When HfTaC$_2$ [No. 166] is calculated with the Boltzmann equation for a metal (on r2SCAN's electron-phonon coupling, with PBEsol's spin-orbit correction), the conduction-electron mean free path at 300 K calculated with r2SCAN plus any correction for spin-orbit interaction is 6.2 nm, the phonon-limited electrical resistivity at 300 K is 17.02 μΩ cm, the 300 K resistivity of 8-nm-wide square nanowires from r2SCAN, corrected for spin-orbit interaction where applicable is 30.4 μΩ cm, the Drude momentum relaxation time of electrons at 300 K in r2SCAN, with any spin-orbit coupling correction included is 7.0 fs, the r2SCAN electrical resistivity anisotropy ratio (max/min, including any SOC correction) is 1.12 and the r2SCAN electron-phonon resistivity at 300 K in the lowest-resistivity direction, including any SOC correction is 15.83 μΩ cm.